Crystal	Symmetry	System	Method	Result
Zn3Si	Pmmm	on the lattice of Cu3Si	PBEsol	resistivity ρ at 300 K 3.4 μΩ·cm
LiSi2N3	Cmc21	interstitial Si, in the growth that favours it most	r2SCAN with HSE06 band edges	formation energy at the VBM for charge state +3 -1.12 eV; formation energy at the VBM for charge state +2 1.23 eV; formation energy at the VBM for charge state +1 4.29 eV; formation energy at the VBM for charge state -1 12.02 eV; formation energy at the VBM for charge state -2 16.25 eV